M06-SX predicts that NaZnSeH in R-3m (-1.5% biaxial strain in the (11-20) plane) has a computed smallest direct gap of 3.668 eV.
HSE gives Se_O in Tb3ONSe2 in C2/m (remark: 4f levels left out) a transition level above valence band (+2/0) of 1.17 eV and a transition level below conduction band (+2/0) of 1.77 eV.
r²SCAN predicts that V_In (q = 0) in CuInGeS4 in I-4 (μ_In at the In-rich limit) has a unrelaxed formation energy of 4.59 eV.
r²SCAN+U gives Pb2Mn2CrO9 in P-1 a hole mass (at 24° from [1−10]) of 4.1 m_e, a hole mass (at 27° from [111]) of 10 m_e and a hole mass (at 15° from [11−1]) of 14 m_e.